DFT results

compound & symmetry & theory & unit cell volume (20 atoms) [Å³] \\
\hline
Sc$_{2}$VC$_{2}$ & #15 & r2SCAN meta-GGA & 271.5 \\